DFT results

Compound & Space group & System & Functional & Remark & Result \\
\hline
Pb₂SnSTe₂ & #156 & pressure: 6 GPa & LDA (VWN) & doubtful: the gap is so narrow that the bands may be crossed or inverted & computed lowest direct bandgap 0.117 eV \\
ZnGa2SiSb4 & I-42m & temperature: 300, mass of: Zn, mass: 200.6 & Boltzmann equation in PET-MAD, on a structure that the potential relaxed and DFT didn't, with Zn's mass set to 200.6 & - & MLIP-BTE ⟨κl⟩ at 300 K with one element assigned a different mass 13.88 W/m·K; largest eigenvalue of the κl tensor at 300 K (Peierls–Boltzmann equation, machine-learned force field, mass of one species rescaled) 14.07 W/m·K; smallest eigenvalue of κ_lat (MLIP, phonon BTE, T = 300 K, one element's mass altered) 13.50 W/m·K; κ_lat anisotropy (max/min) at 300 K from the phonon BTE using an ML potential, with mass substitution on one element 1.04; average isotopically pure lattice thermal conductivity at 300 K (BTE, machine-learning potential, atomic mass of one element changed) 14.77 W/m·K; mean frequency-normalised phonon broadening at 300 K from Boltzmann transport using an ML force field with one element's atomic mass artificially changed 0.59 % \\
UCuGa & #194 & - & DFT (r2SCAN) & - & magnitude of e²qQ/h at the Ga site 11.2 MHz; highest nuclear quadrupole resonance frequency of gallium 5.60 MHz \\
chalcopyrite zinc tin phosphide & #122 & - & HSE06+D3 & - & polycrystalline shear modulus G 44.1 GPa; effective isotropic Young modulus Y 112 GPa; isotropic Poisson ratio ν 0.268; elastic tensor component C11 118 GPa; elastic tensor component C12 60.6 GPa; elastic tensor component C13 61.1 GPa \\
Ir₃Ni₂Cu & #156 & - & DFT (PBEsol) & - & average volume per atom 13 A^3/atom \\
LiMnInCl₆ & #102 & - & r2SCAN+U & - & CBM effective mass 0.81 m0 \\
TaAu₃ & #129 & - & DFT (PBEsol) & - & wavenumber of the lowest-lying optical phonon at the Brillouin zone centre (negative if imaginary) 52.04 cm^-1 \\
Sc₂Nb₂N & #129 & - & DFT (r2SCAN) & - & formation energy from the elements -0.8 eV/atom \\
FeRh₄AgGa₂ & #123 & - & DFT (r2SCAN) & - & average volume per atom 14 A^3/atom \\
SmRh₂Si₂ & #139 & - & DFT (r2SCAN) & - & real part of the dielectric function at 633 nm -2.5; imaginary part of the relative permittivity at 633 nm 17 \\
Cu₄ZrS₄ & #121 & - & DFT (r2SCAN) & signs depend on the cell's orientation & second-order nonlinear coefficient d14 -68.4 pm/V \\
Sr₃Ga₄Ge₄ & #12 & - & DFT (r2SCAN) & - & magnetic moment 0.0 μB per atom \\
YSbS₃ & #11 & at 300 kelvin & r2SCAN+rVV10 & - & intragrain lattice thermal conductivity along a for a grain size of 100 nm 2.0 W/m·K; b-axis lattice thermal conductivity of a single 100 nm grain 3.7 W/m·K; lattice thermal conductivity along the c axis within a single 100 nm grain 1.7 W/m·K \\
SnMoN₂ & #164 & - & r2SCAN+rVV10 & - & formation energy from the elements -0.3 eV/atom \\
Sr₂CaAg₂ & #127 & - & DFT (r2SCAN) & - & imaginary part of the interband dielectric function at 0.5 eV 73; imaginary part of the interband dielectric function at 0.75 eV 53; imaginary part of the interband dielectric function at 1 eV 38; imaginary part of the interband dielectric function at 1.25 eV 24; imaginary part of the interband dielectric function at 1.5 eV 15; imaginary part of the interband dielectric function at 2 eV 6.2 \\
Co₄Ni₂Pd₃ & #12 & - & DFT (r2SCAN) & - & formation energy from the elements 0.0 eV/atom \\